GdCaO2 [R-3m] / r2SCAN / unit cell volume (hexagonal axes, 12 atoms): 169.2 Å³
Ir5Sc2B3 [P4/mbm] / PBE / unit cell volume (Z = 2): 265.4 Å³
ThBiSb [I4/mmm] / r2SCAN+rVV10 / unit cell volume: 369.6 Å³ / number of atoms in the cell: 12 / volume per atom: 30.80 Å³
Tl10Sb9Te20 [I4/m] / r2SCAN+rVV10 / unit cell volume (Z = 4): 5129 Å³